DFT results

| Crystal | Symmetry | Case | expt. | Method | Result |
|---|---|---|---|---|---|
| C16H15N3O2 | Cc | - | - | r²SCAN+rVV10 | valence-band hole effective mass at an angle of 11° to c 12 m_e; hole mass 11° off the bc-plane normal 24 m_e; hole effective mass along b 34 m_e |
| LaPd2Al2 | P4/nmm | (1 0 3) face, PdAl termination above PdAl and 2 La | - | r²SCAN | average surface stress (f_xx + f_yy)/2 (positive in tension) 0.8 N/m |
| Nb5Al3B | P63/mcm | - | - | r²SCAN | Im ε_inter at ħω = 3 eV 14; Im ε_inter at ħω = 5 eV 9.8 |
| Pd9CuGa2 | P4/mmm | - | - | r²SCAN | volume 14.5 Å3/atom |
| SrMnTi(PO4)3 | Cc | - | - | r²SCAN+U | shortest P–O bond length 1.51 Å; shortest Mn–O bond length 1.86 Å; shortest Ti–O bond length 1.88 Å; shortest Sr–O bond length 2.51 Å |
| CaMg2Ga2N4 | Cm | - | - | r²SCAN | calculated lowest direct bandgap 2.18 eV |
| MnV2O4 | P21/c | - | MnV2O4 (cubic spinel, Fd-3m): density = 4.76 g/cm³ (pycnometry) | r²SCAN+U | formation energy relative to the convex hull 67 meV atom⁻¹; D_calc 5.20 g cm⁻³ |
| C4H16Br6N2Sn | Pnnm | - | - | r²SCAN+rVV10 | formation energy relative to the convex hull 61 meV atom⁻¹; E_coh per atom 3.53 eV per atom; D_calc 2.81 g cm⁻³; spin-orbit-corrected formation energy per atom -0.418 eV per atom |